Calculated properties

r2SCAN+rVV10 run on tetragonal ZnSnP₂(100) on tetragonal ZnSiAs₂(100), lattice match 3 finished: ideal work of separation = 2.32 J m⁻², d_min across the interface = 2.26 Å